Calculated properties

Within r2SCAN, TiMnIrRu in P4/nmm (remark: another spin order may be lower) is found to have a net moment per formula unit of 4.19 μB. Within rev-vdW-DF2, MgFe3Cu2Al4 in P4/mmm (remark: the magnetic order is undecided) is found to have a magnetic moment of 1.37 μB/formula unit. FeNiCs$_{2}$O$_{4}$ in P222$_{1}$, No. 17 was studied in HSE06, where its total spin moment equals 0.00 μB per formula unit. epsilon-TiO was studied in r²SCAN+U, where its magnetic moment equals 0.00 μB/formula unit. Within r²SCAN+rVV10, NbOF in P6$_{3}$mc, No. 186 is found to have a magnetic moment of 0.00 μB/formula unit. Within LDA (VWN), In$_{5}$Rh$_{4}$Fe in P4/mmm, No. 123 (remark: doubtful; another spin order may be lower) is found to have a total magnetic moment per formula unit of 1.92 μB. Within r²SCAN+U, MnLiPO$_{4}$ in Pnma, No. 62 is found to have a magnetic moment of 0.00 μB per formula unit. TbAl2Si2 in P-3m1, trigonal was studied in r2SCAN (remark: 4f moments left out), where its net moment per formula unit equals 0.00 μB. Within r2SCAN, Be$_{3}$CuMnZr in R3m, No. 160 is found to have a magnetic moment of 2.00 μB/formula unit. GaAlFe$_{6}$Si$_{4}$ in P6/mmm, No. 191 was studied in PBEsol+SOC (remark: another spin order may be lower), where its magnetic moment equals 8.39 μB/formula unit. Ti$_{8}$K$_{3}$O$_{17}$ in Cm, No. 8 was studied in r²SCAN+U, where its magnetic moment equals 1.00 μB/formula unit. Within r²SCAN+rVV10, Mo$_{2}$Cu$_{2}$S$_{5}$ in P-3, No. 147 is found to have a total magnetic moment per formula unit of 0.00 Bohr magnetons. Cr$_{5}$Te$_{5}$S$_{3}$ in Cm, No. 8 was studied in PBEsol (remark: another spin order may be lower), where its total spin moment per formula unit equals 14.06 μB. Fe$_{4}$YSi$_{2}$ in Pnnm, No. 58 was studied in r2SCAN, where its total magnetic moment per formula unit equals 9.16 μB. Within PBE+U, CrRuSr$_{2}$O$_{6}$ in I4/m, No. 87 is found to have a magnetic moment per formula unit of 0.00 μB. Ti3FeRu2P3 in Amm2 was studied in r²SCAN+rVV10 (remark: the magnetic order is undecided), where its magnetic moment equals 1.79 μB per formula unit.